DFT results

We ran hybrid DFT (HSE06) on Rb2V3MoF12 in R-3m, No. 166 and found that its sizes of the largest moments within atomic spheres (V) is 2.02 μB and its sizes of the largest moments within atomic spheres (Mo) is 1.75 μB.
We ran r2SCAN+D3 on glassy AsSbSe (atomic ratio As:Sb:Se = 29:24:47) (remark: a learned potential made the glass) and found that its formation energy is -0.071 eV/atom.
We ran hybrid DFT (HSE06) on KNaEuNbO5 in P4/nmm, No. 129 and found that its calculated band gap is 3.50 eV.
We ran DFT (r2SCAN) on W 4f core electrons in tungsten(IV) oxide in P42/mnm, No. 136 (reference: tungsten, in space group 229) and found that its binding energy from the Fermi level is 32.80 eV, its binding energy shift is 1.40 eV, its initial state part of the shift is 1.35 eV and its screening part of the shift is 0.04 eV.
When monoclinic barium carbonate is calculated with DFT (r2SCAN), the energy above hull is 15 meV/atom, the cohesive energy is 6.07 eV/atom and the density is 4.18 g/cm³. Experimentally, BaCO3 (Pnma) has a density of 4.3 g/cm³ (synthetic).
We ran r2SCAN + SOC on V5Co8 in R-3m and found that its spin magnetisation is 0.73 T.
When the (10-13) facet of hexagonal Sc3In in P63/mmc, No. 194 is calculated with DFT (r2SCAN), the work function is 3.52 eV.
We ran r2SCAN+rVV10 on Ru2WO7 in P21/c, No. 14 and found that its largest atomic moment is 0.93 μB and its magnetisation is 0.00 T.
We ran DFT (LDA) on wurtzite Si0.5Ge0.5 in P63mc, No. 186 and found that its lowest optical phonon at the zone centre (negative if imaginary) is 66.74 cm⁻¹.
We ran DFT (r2SCAN) on Sr2Pd5Si3 in Ibam, No. 72 and found that its interband ε2 (0.5 eV) is 110, its interband ε2 (0.75 eV) is 59, its interband ε2 (1 eV) is 34, its interband ε2 (1.25 eV) is 25, its interband ε2 (1.5 eV) is 22 and its interband ε2 (2 eV) is 11.
When Co2(TeO3)Cl2 in P21/m, No. 11 is calculated with r2SCAN+U+rVV10, the elastic constant (C44) is 9.8 GPa, the elastic constant (C55) is 33.7 GPa, the elastic constant (C66) is 30.2 GPa, the elastic constant (C15) is 2.2 GPa, the elastic constant (C25) is -3.8 GPa and the elastic constant (C35) is 7.8 GPa.
We ran r2SCAN+rVV10 on the (001) facet of Ga4GeSb2Te in I-42m, No. 121 (terminated by half a plane of Sb, with 2 Ga beneath) and found that its tensile surface stress averaged over directions is 1.2 N/m.
We ran r2SCAN+rVV10 on C22H18O8Zn in C2, No. 5 and found that its shear modulus is 4.8 GPa, its Young's modulus is 12.8 GPa, its Poisson ratio is 0.33, its density is 1.63 g/cm³, its hydrostatic bulk modulus is 12.0 GPa and its universal anisotropy index is 2.9.
We ran DFT (r2SCAN) on W2NiRh in Pmm2 and found that its mean interband ε2 from 800 to 2500 nm is 47.
We ran r2SCAN+rVV10 on Fr3ICl2 in P-3m1, No. 164 and found that its nearest neighbours (Fr–Cl) is 3.55 Å and its nearest neighbours (Fr–I) is 3.87 Å.
When Cs4AgAuSb2 in C2/m, No. 12 is calculated with r2SCAN+rVV10, the energy above hull is 1 meV/atom, the cohesive energy is 2.52 eV/atom, the density is 5.53 g/cm³ and the formation energy with spin-orbit coupling is -0.559 eV/atom.
We ran DFT (r2SCAN) on ZnSnP2O7 in P-1 and found that its elastic constant (C45) is 0.1 GPa, its elastic constant (C46) is 1.8 GPa and its elastic constant (C56) is -4.8 GPa.
When Ca2CoCuN in P4/mmm, No. 123 is calculated with DFT (r2SCAN), the electrons per atom (filled shells, Co 3d) is 7.7, the band centre from the Fermi level (filled shells, Co 3d) is -2.35 eV, the electrons per atom (filled shells, Cu 3d) is 9.9, the band centre from the Fermi level (filled shells, Cu 3d) is -2.81 eV, the electrons per atom (filled shells, N 2p) is 4.5 and the band centre from the Fermi level (filled shells, N 2p) is -4.54 eV.
When Sc6GaSb2 in P-62m is calculated with DFT (r2SCAN), the electrons per atom (filled shells, Sc 3d) is 1.9, the band centre from the Fermi level (filled shells, Sc 3d) is -1.65 eV, the electrons per atom (filled shells, Ga 4s) is 1.2, the band centre from the Fermi level (filled shells, Ga 4s) is -6.70 eV, the electrons per atom (filled shells, Ga 4p) is 2.9 and the band centre from the Fermi level (filled shells, Ga 4p) is -1.95 eV.
When Zr3O4 in P-4m2, No. 115 is calculated with DFT (r2SCAN), the net moment is 0.00 μB/atom.
We ran DFT (r2SCAN) on Ti4TaB6 in Cmmm, No. 65 and found that its plasma frequency is 3.80 eV, its rms Fermi velocity is 3.67 ×10⁵ m/s, its resistivity times mean free path is 13.5 ×10⁻¹⁶ Ω m², its lowest plasma frequency is 2.71 eV, its highest plasma frequency is 5.13 eV and its resistivity times mean free path along best axis is 7.60 ×10⁻¹⁶ Ω m².
When SrMnN in Cmcm, No. 63 is calculated with DFT (r2SCAN) (remark: not an altermagnet), the spin polarisation of a current along its best direction is 0.00 %, the largest altermagnetic splitting is 0.00 eV and the mean altermagnetic splitting is 0.000 eV.
When barium tin oxide in R-3m, No. 166 is calculated with DFT (r2SCAN), the mean electron mass is 0.34 m_e. When BaSnO3 (Pm-3m) is measured, the electron mass is 0.4 m_e (film, 298 K, from thermopower versus carrier density, La-doped, thermopower modulation).
When SrCo2Al3 in Cmcm, No. 63 is calculated with DFT (r2SCAN), the states at the Fermi level per eV per atom of its element (Sr 4d) is 0.48, the states at the Fermi level per eV per atom of its element (Co 3d) is 0.82 and the states at the Fermi level per eV per atom of its element (Al 3p) is 0.31.
When glassy Zn28.1In9.5W3Si2.6O56.7 is calculated with r2SCAN with HSE06's shift (remark: a learned potential made the glass), the refractive index at 633 nm is 2.043.
When Na2Ho2B2TeO10 in P21/c, No. 14 is calculated with DFT (r2SCAN), the distance to the next valence band is 0.00 eV.
We ran r2SCAN+rVV10 on C14H8Br2F2O2 in P21/c, No. 14 and found that its energy above hull is 342 meV/atom, its cohesive energy is 5.09 eV/atom and its density is 2.11 g/cm³.
We ran DFT (r2SCAN) on an YIr/InAlP2(001) stack and found that its interface energy is -0.50 J/m².
When La2AlO4 in I4/mmm, No. 139 is calculated with DFT (r2SCAN), the net moment is 0.00 μB/atom.
When the (100) facet of Sr5Cu2O8 in I4/mmm, No. 139 (SrCu2O4-terminated, with Sr2O2 beneath, from the bulk band edges) is calculated with DFT (r2SCAN), the surface ionization energy is 5.21 eV.
We ran DFT (r2SCAN) on ZrTaZn6 in P4/mmm and found that its bulk modulus is 124 GPa.
When the (031) surface of Tm3Mg11 in Immm is calculated with DFT (r2SCAN), the work function is 3.61 eV.